Calculated properties

| Compound | Symmetry | Theory | Remark | Result |
|---|---|---|---|---|
| Mn₂Fe₃Al₃ | #47 | DFT (PBEsol) | doubtful: it relaxed to a cell whose proportions differ from the given one's by over 8% | unit cell volume 97.23 Å³; number of formula units Z 1 |
| Zr₂AlC | #160 | DFT (r2SCAN) | - | volume of the unit cell (hexagonal axes) 208.7 Å³; number of formula units Z 3 |
| Gd₂UHfO₈ | #166 | DFT (r2SCAN) | - | unit cell volume (hexagonal axes, 36 atoms) 451.4 Å³ |
| Cu2SnSe2S | Cc | DFT (r2SCAN) | - | cell volume (24 atoms) 531.1 Å³ |
| Li₂PtAs | #216 | DFT (r2SCAN) | - | cell volume (Z = 4) 218.7 Å³ |
| Cd₅Hg₂Se₇ | #160 | DFT (r2SCAN) | - | unit-cell volume (hexagonal axes, Z = 3) 1224 Å³; volume per atom 29.13 Å³ |
| Na2GeS3 | Cmc21 | DFT (r2SCAN) | - | cell volume 595.7 Å³; number of atoms in the cell 24 |
| InAlPAs | #25 | DFT (PBEsol) | - | cell volume V 96.04 Å³; number of atoms in the cell 4; volume per atom 24.01 Å³ |